Calculated properties

| compound | space group | method | permittivity at 633 nm (ε1) | permittivity at 633 nm (ε2) |
|---|---|---|---|---|
| Y3Zn9Sn2 | Immm | DFT (r2SCAN) | -3.3 | 21 |
| La₂PdAl₂ | No. 12 | DFT (r2SCAN) | -2.9 | 22 |
| Mg₂Zn₂In₃ | No. 65 | DFT (r2SCAN) | -33 | 26 |
| TmPdAl | Pnma | DFT (r2SCAN) | -4.0 | 18 |
| Hf6InGa | P4/mmm | DFT (r2SCAN) | -8.2 | 27 |
| Sr₃Zn₂Si₄ | No. 12 | DFT (r2SCAN) | 11 | 12 |
| HfZrNbPd | No. 99 | DFT (r2SCAN) | -8.1 | 23 |
| YRh₂In | No. 123 | DFT (r2SCAN) | 1.8 | 25 |